{"formula": "SnSr2BaO", "sg": "P4/mmm, no. 123", "xc": "MS-B86bl", "unit cell volume [Å³]": 149.9, "number of formula units Z": 1}
{"formula": "BaS2 (barium disulfide)", "sg": "I4/mcm, no. 140", "xc": "PET-OMat-S (machine-learned potential)", "unit cell volume (Z = 4) [Å³]": 339.1, "volume per atom [Å³]": 28.26}